[BEEF-vdW] full-Heusler HfPd2Sn, +1.6% biaxial strain parallel to (001): electronic density of states near the Fermi level (within about 0.2 eV) = 0.403 states/eV per atom, Fermi velocity averaged over the Fermi surface = 5.039 10⁵ m/s, strain energy = -0.791 meV atom⁻¹, mean in-plane stress (negative in compression) = -0.168 GPa
[DFT-HSE06] tetragonal Pd7Si2Y(100) surface (I4/mmm), 8.0 Å thick layer: workfunction = 4.39 eV
[DFT-HSE06] AgBGeS4 (I-4): strong optical absorption onset E_onset at 10 μm⁻¹ = 3.429 eV, R at 589 nm = 19.23 %, RI at 589 nm = 2.562, optical extinction coefficient at a wavelength of 589 nm = 0.000, RI at 193 nm = 2.472, optical extinction coefficient at a wavelength of 193 nm = 1.613
[DFT-r2SCAN] hexagonal Fe3Si2Zr (P6/mmm), NM calculation: theoretical density = 6.85 g cm⁻³, cohesive energy = 5.09 eV per atom, electronic density of states at the Fermi level N(E_F) = 1.427 per eV per atom
[DFT-r2SCAN] triclinic CaO8Si3Zn (P-1): 24 component of the elastic stiffness tensor in Voigt notation = -12.1 GPa, 25 component of the elastic stiffness tensor in Voigt notation = 0.5 GPa, 26 component of the elastic stiffness tensor in Voigt notation = 0.2 GPa, 34 component of the elastic stiffness tensor in Voigt notation = -8.8 GPa, 35 component of the elastic stiffness tensor in Voigt notation = -6.4 GPa, 36 component of the elastic stiffness tensor in Voigt notation = -3.3 GPa
[DFT-r2SCAN] Ga2GeO5 (Pnnm): average on-site force constant of Ga = 301 N/m, average on-site force constant of Ge = 597 N/m, average on-site force constant of O = 282 N/m
[r2SCAN+rVV10] K2Pa2PuSe6 (C2/m): N(E_F) = 0.36 per eV per atom
[r2SCAN with HSE06 band edges] Nb3In on CdSe(0001) (remark: this method failed its lab check): electron Schottky barrier = -0.43 eV, hole Schottky barrier = 1.85 eV
[DFT-r2SCAN] monoclinic Ca2IrO6Ru (C2/m): ΔE_hull = 6 meV atom⁻¹, cohesive energy = 5.44 eV per atom, theoretical density = 6.94 g cm⁻³, ΔE_f with SOC = -1.992 eV per atom, E_coh (SOC) = 5.36 eV per atom
[r2SCAN+rVV10] triclinic AuBrGaI3 (P1): electron effective mass parallel to the layers = 0.80 m0, electron density-of-states effective mass = 0.83 m0, conduction band effective density of states N_c at 300 K = 1.9e+19 cm^-3, energy separation to the next conduction band = 0.88 eV, hole mass = 1.2 m0, hole effective mass parallel to the layers = 0.84 m0
[DFT-r2SCAN] NaGaCr2O8 (C2/m), (001) surface, ending in half a plane of Na over O, from the bulk band edges: VBM depth below vacuum = 6.48 eV
[DFT-r2SCAN] orthorhombic Al3Ga8In3 (Immm): spectral extent of optical hyperbolicity = 0.00 eV, absorptive part ε_2 of the interband dielectric function averaged from 800 to 2500 nm = 122